## SnMoTe4 in No. 10
r²SCAN results
volume of the conventional unit cell (Z = 1): 180.1 Å³
volume per atom: 30.01 Å³

## Ba3Sc2Cr2P2O5 in No. 139
r²SCAN results
unit cell volume (Z = 2): 486.9 Å³

## palladosilicide (Pd2Si)
SevenNet-0 (machine-learned potential) results
volume of the conventional unit cell (9 atoms): 131.5 Å³

## alpha-quartz SiO2
PBE+D3(BJ) results
cell volume V: 113.7 Å³
number of atoms in the cell: 9

## NaAc3S4 in No. 221
r2SCAN+rVV10 results
cell volume V: 219.4 Å³
number of formula units Z: 1

## La2Ni2Au3 in C2/m
r²SCAN results
unit cell volume: 279.9 Å³
number of atoms in the cell: 14

## Ta2Nb4C5 in C2/m
r²SCAN results
unit cell volume (22 atoms): 267.3 Å³
volume per atom: 12.15 Å³

## AlSiGe2C3N in Pm
r2SCAN+D3(BJ)-ATM results
conventional cell volume (8 atoms): 89.17 Å³

## Hf2TiBi in No. 63
SOGGA11 results
cell volume V: 372.3 Å³
number of formula units Z: 4
volume per atom: 23.27 Å³

## Al3InP2As2 in Pm
GFN1-xTB (tight binding) results
volume of the unit cell: 180.7 Å³
number of formula units Z: 1

## NbW2Ge3Si3 in No. 107
r²SCAN results
unit cell volume (Z = 2): 262.8 Å³

## Ca3ZrSn2O9 in Cmmm
PBEsol results
volume of the unit cell (Z = 2): 399.9 Å³

## SrNiZnAl2 in No. 107
HSEsol results
unit cell volume: 189.9 Å³
number of atoms in the cell: 10

## TlAs3O8 in No. 147
HSEsol results
volume of the conventional unit cell (Z = 1): 174.0 Å³
volume per atom: 14.50 Å³

## Zr2PtNi in No. 11
r²SCAN results
volume of the unit cell (8 atoms): 143.4 Å³
volume per atom: 17.92 Å³

## Sr2K2NiO2Se2 in I4/mmm
MACE-MPA-0 (machine-learned potential) results
unit-cell volume: 406.2 Å³
number of formula units Z: 2

## Ti4N in No. 10
r²SCAN results
volume of the unit cell: 72.70 Å³
number of formula units Z: 1

## Sn2Ge5Se7 in No. 166
LDA results
volume of the conventional unit cell (hexagonal axes, 42 atoms): 963.3 Å³

## RaTa2O6 in P-31m
r²SCAN results
cell volume V: 146.0 Å³
number of formula units Z: 1

## Ba2Si3O8 in C2/m
rigid-ion Morse (force field) results
unit cell volume: 361.1 Å³
number of formula units Z: 2

## Sr2RuZnO6 in C2/m
r²SCAN results
volume of the conventional unit cell (20 atoms): 244.5 Å³
volume per atom: 12.23 Å³

## CoPtPdCu in F-43m
PBEsol results
volume of the unit cell: 208.8 Å³
number of atoms in the cell: 16

## In3P2As in No. 156
GFN1-xTB (tight binding) results
unit-cell volume (Z = 1): 162.2 Å³

## BaInGaO4 in No. 74
SevenNet-l3i5 (machine-learned potential) results
unit-cell volume (Z = 4): 429.6 Å³